Simulation summary

O<sub>4</sub>Sn<sub>3</sub> [#14] / r2SCAN meta-GGA / cell volume (14 atoms): 235.1 Å³ / volume per atom: 16.79 Å³
InO<sub>6</sub>Sr<sub>2</sub>Ta [#12] / SevenNet-0+D3(BJ) (machine-learned potential) / cell volume: 272.2 Å³ / number of formula units Z: 2
epsilon-NTa [#189] / vdW-DF-cx / cell volume (6 atoms): 67.86 Å³
O<sub>3</sub>PbTe [#11] / r2SCAN meta-GGA / cell volume: 176.8 Å³ / number of formula units Z: 2
Cu2In2Sb [C2/m] / MACE-MPA-0 (machine-learned potential) / cell volume: 210.4 Å³ / number of formula units Z: 2
HfO<sub>4</sub>Zr<sub>7</sub> [#8] / MACE-MPA-0 (machine-learned potential) / cell volume: 388.1 Å³ / number of formula units Z: 2 / volume per atom: 16.17 Å³
AgCrF7 [C2/m] / r2SCAN+U+rVV10 / cell volume: 527.4 Å³ / number of atoms in the cell: 36
CdCl2 [R-3m] / DFT-LDA / cell volume (hexagonal axes, Z = 3): 210.9 Å³ / volume per atom: 23.44 Å³
As<sub>2</sub>PtTi<sub>6</sub> [#189] / PET-OMat-S (machine-learned potential) / cell volume (Z = 1): 148.8 Å³
B3 CaTe / HSE06 hybrid DFT / cell volume: 357.0 Å³ / number of formula units Z: 4
CdPbSTe [#160] / DFT (PBEsol) / cell volume (hexagonal axes, Z = 3): 375.7 Å³ / volume per atom: 31.31 Å³
Al<sub>2</sub>NP [#160] / DFT (PBE) / cell volume (hexagonal axes, 12 atoms): 184.2 Å³